## Zr5Ge4 (space group P41212)
r2SCAN, harmonic results
r²SCAN maximum phonon frequency ω_max: 280 cm^-1
minimum r2SCAN phonon frequency at cell-doubling zone-boundary points (negative if imaginary): 38 cm^-1
ω_upper/ω_lower of the lowest phonon gap (r2SCAN, 1 if none): 1
C_V per unit volume at 298 K (r²SCAN, harmonic): 2.013 MJ/(m³·K)

## Sc6SbO12 (space group R-3)
r2SCAN, harmonic results
r²SCAN maximum phonon frequency ω_max: 731 cm^-1
minimum r2SCAN phonon frequency at cell-doubling zone-boundary points (negative if imaginary): 48 cm^-1
ω_upper/ω_lower of the lowest phonon gap (r2SCAN, 1 if none): 1.03
C_V per unit volume at 298 K (r²SCAN, harmonic): 2.82 MJ/(m³·K)